Compound  Space group  System  Theory  Remark  Result
La2GaSbTe6  Cm  -  r2SCAN+D3(BJ)  -  volume 36.8 Å³ per atom
B8 BaO  -  -2% (10-10) biaxial strain  DFT-r2SCAN  doubtful: two programs disagree under PBEsol  hole mass (harmonic mean over directions) 0.970 m_e
LiCe2Cl6  P21/c  -  r2SCAN+U  -  nearest neighbours (Li–Cl) 2.43 Å; nearest neighbours (Ce–Cl) 2.89 Å
vertical PtSeTe/MoTeS heterostructure of monolayers  -  -  r2SCAN+rVV10 with HSE06 band edges  unreliable, as it has next to no gap; this method failed a lab check: barrier for holes  hole barrier from the lower sheet into the upper -1.204 eV
ordered ScTe0.5Se0.5  R3m  -  DFT-r2SCAN  -  elongation of the equilibrium shape 1; flatness of the equilibrium shape 1.06; share of the equilibrium shape on its main form of face 76 %; mean surface energy of the equilibrium shape 0.65 J/m²; formation energy of a 5 nm particle -1.441 eV per atom; sphericity of the equilibrium shape 0.87
Ni2FeS3  Pnma  -  DFT-r2SCAN  -  magnetic moment 0.00 μB per atom
InCrO4  Cmcm  -  r2SCAN+U  -  bulk modulus 82 GPa
TaW  C2/m  -  DFT-r2SCAN  -  interband ε2 (3 eV) 18; interband ε2 (5 eV) 17